compound; symmetry; case; theory; remark; result; experiment
As₄La₅Te; C2/m; -; r²SCAN+rVV10; -; bulk modulus B 70 GPa; -
GaLaOSe₂; Pca2₁; -; QSGW; -; calculated band gap 3.4 eV; -
Ga₂Pt₅Zn; Cmmm; -; r²SCAN; -; net magnetization 0.0 μB per atom; -
α-La; -; (101̄0) facet, terminated by La over 2 La; r²SCAN; -; Δz of surface La (positive away from the slab center) -0.18 angstrom; -
L12 Al₃Lu; Pm3̄m; (110) facet, terminated by LuAl over 2 Al and, on the other side, terminated by 2 Al over LuAl; r²SCAN; -; "mean surface excess energy per unit area 1.56 J/m²; mean direction-averaged surface stress (tensile positive) 1.1 N/m"; -
B₆CdO₁₈Sr₆Zr; R3̄; -; r²SCAN; -; "u_rms of B along c at 298 K 0.082 angstrom; root-mean-square displacement of boron perpendicular to the c axis at 298 K 0.082 angstrom; u_rms of O along c at 298 K 0.094 angstrom; root-mean-square displacement of oxygen perpendicular to the c axis at 298 K 0.102 angstrom"; -
elpasolite F₆NaRb₂Y; Fm3̄m; negative charge carriers (e⁻); HSE06 + SOC; -; "peak relaxation-time-normalized power factor at room temperature 3.0 ×10¹⁰ W/(m K² s); peak relaxation-time-normalized power factor at 600 K 8.4 ×10¹⁰ W/(m K² s); peak relaxation-time-normalized power factor at 900 K 15 ×10¹⁰ W/(m K² s)"; -
Be₂N₃P; Cmc2₁; -; r²SCAN; -; "hull distance 0.0 meV/atom; cohesive energy per atom 5.39 eV per atom; crystal density 3.23 g/cm^3"; -
C₂N₂NbZr₃; P6̄m2; Sb incorporated on the Nb sublattice, substituted fraction x = 1/4; HISS; -; mean density of states in a window of roughly ±0.4 eV centred on EF 0.246 states/eV per atom; -
BaF₄Mg; Cmcm; uniaxially strained by +1% along [010]; HSE06+BSE; -; "Eb^exc of the direct-exciton ground state 1.423 eV; lowest optically allowed excitonic transition energy 7.888 eV; RI at 589 nm (incl. excitons) 1.538"; unstrained BaF4Mg (Cmc21): refractive index = 1.4604 (single crystal, middle principal value)
In₃Pd₂Ru; P4/mmm; -; r²SCAN; -; "interband ε2 at 3 eV 9.2; interband ε2 at 5 eV 8.1"; -
CdC₁₀N₂H₈Br₂; Cmmm; -; r²SCAN+rVV10; -; "shortest H–C bond length 1.08 angstrom; shortest N–C bond length 1.34 angstrom; dNN(C–C) 1.38 angstrom; shortest N–Cd bond length 2.33 angstrom; shortest Cd–Br bond length 2.79 angstrom"; -
cubic ClNaO₃; -; holes; HSE06 + SOC; The holes are so heavy that they may hop rather than move in bands, which the calculation assumes; "thermopower at 600 K for a doping level of 1e+18 cm⁻³ 837 uV/K; thermopower at 600 K for a doping level of 1e+19 cm⁻³ 638 uV/K; thermopower at 600 K for a doping level of 1e+20 cm⁻³ 440 uV/K; thermopower at 600 K for a doping level of 1e+21 cm⁻³ 238 uV/K"; -
Fm-3m TiC(100) on Fd-3m LaPt2(110); -; -; r²SCAN+rVV10; -; "ideal work of separation (W_sep) 2.61 J/m²; shortest nearest-neighbor distance across the interface 2.04 angstrom; ΔΦ (TiC relative to LaPt₂) 1.28 eV"; -
C₆H₅FeO₅S; C2/c; -; r²SCAN+rVV10; -; volume 12 A^3/atom; -
film of WC-type MoP(101̄1) on tetragonal Sm₂O₂Te(101); -; -; r²SCAN+rVV10; -; "shortest nearest-neighbor distance across the interface 2.17 angstrom; interfacial dipole 2.47 eV"; -
Ca₂NSbZn; P4/mmm; (100) facet, terminated by CaSb over CaZnN; r²SCAN; -; E_vac − EF 3.9 eV; -
AsC₂InV₄; P6̄m2; -; r²SCAN; -; net magnetization 0.0 μB per atom; -
AgBaSe₆Sn₂; C2/c; -; r²SCAN+rVV10; -; "electric field gradient Vzz at Sn 15.5 ×10²¹ V/m²; asymmetry parameter of the electric field gradient at Sn 0.31"; -
F₂MoO₂; Cmcm; -; r²SCAN+rVV10; -; "maximum phonon wavenumber 1050 cm-1; highest long-wavelength LO phonon frequency ωLO 1018 cm-1; average phonon frequency ⟨ω⟩ 382 cm-1; Debye temperature from the first moment of the phonon density of states 734 K; maximum phonon gap 224 cm-1; zero-point energy correction 71.1 meV/atom"; -
tetragonal FeS; -; calculated at 600 K; r²SCAN+rVV10; -; "phonon frequency at 50% of cumulative κ_lat (grain size 100 nm) 65 cm-1; phonon frequency at 90% of cumulative κ_lat (grain size 100 nm) 145 cm-1"; -
Ru₃Y₂Zn; R3̄m; -; r²SCAN; -; "ε1 at 633 nm -7.6; ε2 at 633 nm 24"; -
monoclinic HfO₂; P2₁/c; complex formed by S incorporated on the O sublattice and F incorporated on the O sublattice; r²SCAN; a level of F_O–S_O may be missing; "(+1/+3) charge transition level above the VBM 1.03 eV; (−1/+1) charge transition level above the VBM 4.54 eV"; -
CSbZr₂; P6₃/mmc; -; r²SCAN; -; "shortest Zr–C bond length 2.34 angstrom; shortest Zr–Sb bond length 3.02 angstrom"; -
C₃H₄KN₇O; P2₁; (101̄) facet, terminated by half a layer of H over CN₂; r²SCAN+rVV10; -; Δz of surface H (positive away from the slab center) -0.03 angstrom; -
C₁₉H₁₃ClO₂; P2₁; -; r²SCAN+rVV10 shifted to the HSE06 gap; -; "direct absorption edge (α = 1 μm⁻¹) 3.48 eV; calculated absorption onset energy minus bandgap 0.06 eV; direct absorption edge (α = 10 μm⁻¹) 3.49 eV; direct contribution to the absorption coefficient at 589 nm 0.00 per μm; ideal solar cell efficiency for a 0.5 μm thick absorber with direct absorption only 1.3 %"; -
Ca₉In₃O₂; P3̄m1; (101̄2) facet; r²SCAN; -; surface energy per unit area 0.8 J/m²; -
BaCa2As2; P-3m1; at 300 K; r²SCAN+rVV10; -; "phonon thermal conductivity 3.4 W m-1 K-1; isotope-pure lattice thermal conductivity (LTC) 3.5 W m-1 K-1; phonon thermal conductivity for a grain size of 100 nm 2.3 W m-1 K-1; thermal diffusivity of the lattice 2.8 mm²/s; ρc_v 1.22 MJ/(m³ K); mode-heat-capacity-weighted average anharmonic linewidth as a percentage of frequency 1.5"; -
GeSbTi; P4/nmm; -; PBEsol + SOC; -; "a-axis resistivity at room temperature 17 micro-ohm cm; c-axis resistivity at room temperature 63 micro-ohm cm"; -
BiAl(BO3)2; C2; -; r²SCAN; -; "hole effective mass along the a axis 1.7 m_0; hole effective mass along [010] 2.4 m_0; hole effective mass perpendicular to the ab plane 11 m_0"; -
wolframite InO₄Ta; -; -; HSE; -; calculated smallest direct gap 5.50 eV; -
Cu₃FeLa₂O₁₀Sr₂; Pbam; -; r²SCAN+U; -; "crystal density 6.32 g/cm^3; energy above the convex hull of competing phases 5 meV/atom; density of states at the Fermi level 0.15 per eV per atom"; -